DFT results

Crystal	Symmetry	Case	Method	Result
GdGa0.25Al0.75O3	Pnma	disordered solid solution	DFT-r2SCAN	ΔE_mix 5.2 meV per atom; interaction parameter of mixing Ω_mix 0.138 eV per shared site; net spin magnetization 0.00 Bohr magnetons per atom; theoretical density 7.62 g/cc; departure of the cell volume from Vegard's law (positive if larger) 0.1 %
Zr2TcTl	P4/mmm	-	DFT-r2SCAN	total DOS at the Fermi energy calculated with SOC 0.32 per eV per atom